Simulation summary

## orthorhombic Ge11 Si1 [No. 21]
GFN1-xTB (tight binding) results
unit cell volume (24 atoms): 579.8 Å³

## monoclinic Hf1 Se4 Ta1 [No. 10]
r2SCAN+D3(BJ) results
unit cell volume: 140.5 Å³
number of atoms in the cell: 6

## CsCa2O6I [R3]
r2SCAN results
unit cell volume (hexagonal axes): 484.6 Å³
number of formula units Z: 3

## tetragonal Cu2 Te2 Tl1 [No. 139]
PBE results
unit cell volume: 253.9 Å³
number of atoms in the cell: 10